A small hole polaron in Sr6Al7O16F in I-42d was studied in r2SCAN meta-GGA, where its E_trap equals 1.22 eV, its level position above the VBM equals 3.45 eV and its lattice distortion energy equals 2.23 eV. A small hole polaron in BiSe2 in C2/m was studied in r2SCAN+rVV10 (remark: no self-trapped carrier was found), where its E_trap equals 0.00 eV. A self-trapped electron in scheelite SrWO4 in I41/a was studied in r2SCAN meta-GGA, where its E_trap equals 0.86 eV, its E_c − E_t equals 1.97 eV, its lattice distortion energy equals 1.11 eV and its hopping barrier equals 0.36 eV. A small electron polaron in CeHf3O8 in P-1 was studied in r2SCAN meta-GGA, where its E_trap equals 0.67 eV, its E_c − E_t equals 1.31 eV, its lattice distortion energy equals 0.64 eV and its hopping barrier equals 0.21 eV. A self-trapped hole in BeZnSn2As4 in I-4 was studied in r2SCAN meta-GGA (remark: no self-trapped carrier was found), where its E_trap equals 0.00 eV. Within r2SCAN+rVV10, a self-trapped electron in 2H-WTe2 in P63/mmc (remark: no self-trapped carrier was found) is found to have an E_trap of 0.00 eV. A small hole polaron in C20H4F10O6 in P21/c was studied in r2SCAN+rVV10, where its E_trap equals 0.24 eV, its level position above the VBM equals 0.52 eV, its lattice distortion energy equals 0.28 eV and its hopping barrier equals 0.24 eV. Within r2SCAN meta-GGA, a small electron polaron in Ca3Al2As4 in C2/c (remark: no self-trapped carrier was found) is found to have an E_trap of 0.00 eV. A small hole polaron in Sr3BN3 in P4/mmm was studied in r2SCAN meta-GGA (remark: no self-trapped carrier was found), where its E_trap equals 0.00 eV.